Simulation summary

r²SCANh gives cubic TlY₃F₁₀ [Fm3̄m, #225] a calculated bandgap of 7.17 eV.